Computed values

Compound  Symmetry  Functional  Result
SrRhSi (strontium rhodium silicide)  P4/nmm  r2SCAN+rVV10  unit cell volume (Z = 2) 145.6 Å³
SrLa2TiO6  R32  AM05  unit cell volume (hexagonal axes, Z = 3) 514.9 Å³
Mn6Si3Ge  R3m  PBEsol  volume of the unit cell (hexagonal axes) 373.6 Å³; number of formula units Z 3
Cu4MnSe4 (copper manganese selenide)  I-42m  r2SCAN  cell volume (18 atoms) 349.0 Å³; volume per atom 19.39 Å³
CdInAsTe  R3m  LDA  unit cell volume (hexagonal axes, Z = 3) 358.0 Å³
BaAlGe (barium aluminum germanide)  P-6m2  r2SCAN  unit cell volume 85.45 Å³; number of atoms in the cell 3
intermetallic YMgGa  P-62m  r2SCAN  unit cell volume (Z = 3) 202.4 Å³
La2Ti4O11  C2/m  r2SCAN  volume of the conventional unit cell 420.6 Å³; number of formula units Z 2
BiCdO3 (bismuth cadmium oxide)  R3  r2SCAN+D4  cell volume V (hexagonal axes) 430.5 Å³; number of formula units Z 6
W3GaN  Pm-3m  PET-OMat-S (machine-learned potential)  volume of the unit cell 70.05 Å³; number of formula units Z 1
Al4P3As  P-4m2  GFN1-xTB (tight binding)  unit-cell volume (8 atoms) 171.7 Å³; volume per atom 21.46 Å³
BaMnCrF7 (barium manganese chromium fluoride)  Imma  PBE  volume of the unit cell 679.6 Å³; number of formula units Z 4
ZrTiCo2Si2 (zirconium titanium cobalt silicide)  Imma  LDA  cell volume 325.9 Å³; number of formula units Z 4
B1 YSe  -  r2SCAN  unit cell volume (8 atoms) 191.0 Å³
Ba2ZrPbO6  P4/mmm  MACE-MPA-0 (machine-learned potential)  unit cell volume 159.3 Å³; number of atoms in the cell 10; volume per atom 15.93 Å³
Na2SrSnSe4 (sodium strontium tin selenide)  I-42m  HSE06+D3  volume of the unit cell (Z = 2) 432.6 Å³
Co3Zn2Al  I4/mmm  PET-OMat-S (machine-learned potential)  volume of the conventional unit cell (24 atoms) 283.2 Å³
Li2MgB3 (lithium magnesium boride)  P63/mmc  rev-vdW-DF2  volume of the conventional unit cell (12 atoms) 132.6 Å³
thortveitite-type In2Si2O7  -  PBEsol  unit cell volume (Z = 2) 265.2 Å³
VNICl3  P-1  r2SCAN+D3(BJ)  unit-cell volume (Z = 2) 312.0 Å³
K2CrF4 (potassium chromium fluoride)  I4/mmm  r2SCAN+U  conventional cell volume (14 atoms) 222.6 Å³
ScGaAl3  Cmmm  r2SCAN  volume of the conventional unit cell (Z = 4) 336.6 Å³; volume per atom 16.83 Å³
B1 VC  -  LDA  unit cell volume (Z = 4) 68.31 Å³
GaTeBr  Pnnm  PBE  volume of the unit cell (Z = 4) 439.4 Å³